compound  symmetry  system  theory  median optical transition energy [eV]
Ba₅BiPO₂  No. 8  -  r²SCAN  3.515
ordered Ga₂Se₂Te₀.₅S₀.₅  No. 44  1/1 SL  HSE06  6.350